Computed values

SrPd2Sn4 (Pnma, orthorhombic) by r2SCAN → states at the Fermi level per eV per atom of its element (Sr 4d) 0.26, states at the Fermi level per eV per atom of its element (Pd 4d) 0.24, states at the Fermi level per eV per atom of its element (Sn 5s) 0.13, states at the Fermi level per eV per atom of its element (Sn 5p) 0.36
MgCu2Au2 (C2/m, monoclinic) by r2SCAN → states at the Fermi level per eV per atom of its element (Cu 3d) 0.084, states at the Fermi level per eV per atom of its element (Au 5d) 0.062
MnFe5Co6 (Immm, orthorhombic) by r2SCAN → states at the Fermi level per eV per atom of its element (Mn 3d) 0.18, states at the Fermi level per eV per atom of its element (Fe 3d) 0.12, states at the Fermi level per eV per atom of its element (Co 3d) 0.079
Ho2RhIn8 (P4/mmm, tetragonal) by r2SCAN → states at the Fermi level per eV per atom of its element (Ho 5d) 0.45, states at the Fermi level per eV per atom of its element (Rh 4d) 0.39, states at the Fermi level per eV per atom of its element (In 5s) 0.085, states at the Fermi level per eV per atom of its element (In 5p) 0.23
Sr2Cu4Zn3Ga (P-4m2, tetragonal) by r2SCAN → states at the Fermi level per eV per atom of its element (Sr 4d) 0.60, states at the Fermi level per eV per atom of its element (Cu 3d) 0.077, states at the Fermi level per eV per atom of its element (Zn 3d) 0.007, states at the Fermi level per eV per atom of its element (Ga 4s) 0.035, states at the Fermi level per eV per atom of its element (Ga 4p) 0.77
Pd8InSb2 (C2/m, monoclinic) by r2SCAN → states at the Fermi level per eV per atom of its element (Pd 4d) 0.26, states at the Fermi level per eV per atom of its element (In 5s) 0.074, states at the Fermi level per eV per atom of its element (In 5p) 0.29, states at the Fermi level per eV per atom of its element (Sb 5s) 0.071, states at the Fermi level per eV per atom of its element (Sb 5p) 0.45
CaAg2Ge2 (I4/mmm, tetragonal) by r2SCAN → states at the Fermi level per eV per atom of its element (Ca 3d) 0.20, states at the Fermi level per eV per atom of its element (Ag 4d) 0.073, states at the Fermi level per eV per atom of its element (Ge 4s) 0.036, states at the Fermi level per eV per atom of its element (Ge 4p) 0.39
Ba2Fe2Si2C (C2/m) by r2SCAN → states at the Fermi level per eV per atom of its element (Ba 5d) 0.31, states at the Fermi level per eV per atom of its element (Fe 3d) 0.96, states at the Fermi level per eV per atom of its element (Si 3p) 0.31, states at the Fermi level per eV per atom of its element (C 2p) 0.16
Sc4Cu2In5 (P2/m, monoclinic) by r2SCAN → states at the Fermi level per eV per atom of its element (Sc 3d) 0.78, states at the Fermi level per eV per atom of its element (Cu 3d) 0.087, states at the Fermi level per eV per atom of its element (In 5s) 0.029, states at the Fermi level per eV per atom of its element (In 5p) 0.28
Y5Ir3 (P6_3/mcm, hexagonal) by r2SCAN → states at the Fermi level per eV per atom of its element (Y 4d) 0.65, states at the Fermi level per eV per atom of its element (Ir 5d) 0.20
Hf3Ge2 (P4/mbm, tetragonal) by r2SCAN → states at the Fermi level per eV per atom of its element (Hf 5d) 0.86, states at the Fermi level per eV per atom of its element (Ge 4s) 0.008, states at the Fermi level per eV per atom of its element (Ge 4p) 0.12
LaIrSi2 (R-3m) by r2SCAN → states at the Fermi level per eV per atom of its element (La 5d) 0.44, states at the Fermi level per eV per atom of its element (La 4f) 0.077, states at the Fermi level per eV per atom of its element (Ir 5d) 0.34, states at the Fermi level per eV per atom of its element (Si 3p) 0.25
HfZrS (P3m1) by r2SCAN → states at the Fermi level per eV per atom of its element (Hf 5d) 0.36, states at the Fermi level per eV per atom of its element (Zr 4d) 0.39, states at the Fermi level per eV per atom of its element (S 3p) 0.024
YNiCu (P-6m2, hexagonal) by r2SCAN → states at the Fermi level per eV per atom of its element (Y 4d) 0.91, states at the Fermi level per eV per atom of its element (Ni 3d) 0.50, states at the Fermi level per eV per atom of its element (Cu 3d) 0.11
ScPdAgAu (I-4m2, tetragonal) by r2SCAN → states at the Fermi level per eV per atom of its element (Sc 3d) 0.72, states at the Fermi level per eV per atom of its element (Pd 4d) 0.12, states at the Fermi level per eV per atom of its element (Ag 4d) 0.039, states at the Fermi level per eV per atom of its element (Au 5d) 0.045
K3Np2HfS6 (C2/m) by r2SCAN+rVV10 → states at the Fermi level per eV per atom of its element (Np 6d) 0.78, states at the Fermi level per eV per atom of its element (Np 5f) 0.17, states at the Fermi level per eV per atom of its element (Hf 5d) 1.22, states at the Fermi level per eV per atom of its element (S 3p) 0.074
Ba2ScHfSe6 (Fm-3m) by r2SCAN+rVV10 → states at the Fermi level per eV per atom of its element (Ba 5d) 0.076, states at the Fermi level per eV per atom of its element (Sc 3d) 0.009, states at the Fermi level per eV per atom of its element (Hf 5d) 0.010, states at the Fermi level per eV per atom of its element (Se 4p) 0.56
LaYPtAg (F-43m, cubic) by r2SCAN → states at the Fermi level per eV per atom of its element (La 5d) 0.80, states at the Fermi level per eV per atom of its element (La 4f) 0.10, states at the Fermi level per eV per atom of its element (Y 4d) 0.76, states at the Fermi level per eV per atom of its element (Pt 5d) 0.23, states at the Fermi level per eV per atom of its element (Ag 4d) 0.067
LaHfPd2 (R-3m, rhombohedral) by r2SCAN → states at the Fermi level per eV per atom of its element (La 5d) 0.80, states at the Fermi level per eV per atom of its element (La 4f) 0.094, states at the Fermi level per eV per atom of its element (Hf 5d) 1.37, states at the Fermi level per eV per atom of its element (Pd 4d) 0.12
Sc3Au2Zn7 (R-3m, rhombohedral) by r2SCAN → states at the Fermi level per eV per atom of its element (Sc 3d) 1.59, states at the Fermi level per eV per atom of its element (Au 5d) 0.073, states at the Fermi level per eV per atom of its element (Zn 3d) 0.015
La13Ag2 (P-1, triclinic) by r2SCAN → states at the Fermi level per eV per atom of its element (La 5d) 1.09, states at the Fermi level per eV per atom of its element (La 4f) 0.12, states at the Fermi level per eV per atom of its element (Ag 4d) 0.072
Sc2NiAg (Fm-3m, cubic) by r2SCAN → states at the Fermi level per eV per atom of its element (Sc 3d) 0.76, states at the Fermi level per eV per atom of its element (Ni 3d) 0.51, states at the Fermi level per eV per atom of its element (Ag 4d) 0.079
LiNb8O14 (Pbam, orthorhombic) by r2SCAN → states at the Fermi level per eV per atom of its element (Nb 4d) 0.40, states at the Fermi level per eV per atom of its element (O 2p) 0.045
Ba2ZnSi3 (Fmmm, orthorhombic) by r2SCAN → states at the Fermi level per eV per atom of its element (Ba 5d) 0.90, states at the Fermi level per eV per atom of its element (Zn 3d) 0.011, states at the Fermi level per eV per atom of its element (Si 3p) 0.24